DFT results

Within r²SCAN, Hf2V3Pt (space group R-3m) is found to have a unit cell volume (hexagonal axes) of 292.7 Å³ and a number of formula units Z of 3.